Ba2ZrS4 in I4/mmm, No. 139
functional: HSE06 + spin-orbit coupling
undoped electrical conductivity over relaxation time at 900 K: 0.0040 ×10¹⁸ per Ω m s

SnP3O9 in P-6c2, No. 188
functional: r2SCAN
energy above the convex hull: 94 meV/atom
crystal binding energy relative to isolated atoms: 5.08 eV per atom
crystallographic density D_x: 2.92 g/cm^3
energy of formation including the spin-orbit interaction: -2.081 eV per atom